crystal, symmetry, theory, remark, result
CaGe2PtSi, I4mm, PET-OMat-S (machine-learned potential), -, unit cell volume 194.9 Å³; number of atoms in the cell 10; volume per atom 19.49 Å³
Be2SSe3Zn2, C2, DFT (r2SCAN), -, unit cell volume 303.8 Å³; number of formula units Z 2
FeNi5Pd2, I4/mmm, EAM (force field), -, unit cell volume (16 atoms) 193.9 Å³
AuCsO2, C2/m, r2SCAN+rVV10, doubtful: it relaxed to a cell whose proportions differ from the given one's by over 8%, unit cell volume (8 atoms) 159.9 Å³
AsBeGaTe, P3m1, r2SCAN+rVV10, -, unit cell volume 269.9 Å³; number of formula units Z 3
MnO6SnTi2, R3, DFT-PBEsol, -, unit cell volume (hexagonal axes) 340.1 Å³; number of atoms in the cell 30; volume per atom 11.34 Å³
AgLa5Se8, I-4, r2SCAN+rVV10, -, unit cell volume (28 atoms) 737.2 Å³; volume per atom 26.33 Å³
Co8Ni12P6Sc3, Fm-3m, DFT (r2SCAN), -, unit cell volume (116 atoms) 1333 Å³
BaIS, C2/m, r2SCAN+rVV10, -, unit cell volume 428.9 Å³; number of formula units Z 4
barium hexafluoroplatinate(IV), R-3, DFT (r2SCAN), -, "unit cell volume (hexagonal axes, Z = 3) 341.3 Å³"
LaFeC, P4/nmm, WC, -, unit cell volume 100.3 Å³; number of atoms in the cell 6; volume per atom 16.72 Å³
germanium diselenide, P-3m1, PBE+D3(BJ), -, unit cell volume (3 atoms) 66.76 Å³
Al5As2Sb3, R-3m, DFT (r2SCAN), -, unit cell volume (hexagonal axes) 639.0 Å³; number of formula units Z 3; volume per atom 21.30 Å³
BaMg2NO8P, P3, vdW-DF3-opt2, -, unit cell volume (13 atoms) 187.9 Å³
BrNpO, P4/nmm, rev-vdW-DF2, -, unit cell volume 116.1 Å³; number of atoms in the cell 6; volume per atom 19.35 Å³
hcp ruthenium metal, P6_3/mmc, DFT (r2SCAN), -, unit cell volume 27.09 Å³; number of atoms in the cell 2
Mg2TiGeO6, R3, SevenNet-l3i5 (machine-learned potential), -, "unit cell volume (hexagonal axes, Z = 3) 309.9 Å³"
hcp Sc, P63/mmc, MACE-MPA-0 (machine-learned potential), -, unit cell volume 48.64 Å³; number of atoms in the cell 2
C2Hf3Pb, P6_3/mmc, DFT (r2SCAN), -, unit cell volume (Z = 2) 192.8 Å³
BiK2NbO6, Fm-3m, revTPSS, -, unit cell volume 561.5 Å³; number of atoms in the cell 40; volume per atom 14.04 Å³
CuCrO4, C2/c, r2SCAN+U+rVV10, -, unit cell volume 283.2 Å³; number of atoms in the cell 24
bismuthinite (bismuth(III) sulfide), Pnma, DFT-PBE, -, unit cell volume 532.8 Å³; number of formula units Z 4; volume per atom 26.64 Å³
PbCrO4, Pnma, DFT (r2SCAN), -, unit cell volume (Z = 4) 352.6 Å³
KLaO6Sn2, Pmm2, MACE-MPA-0 (machine-learned potential), -, unit cell volume (Z = 1) 138.2 Å³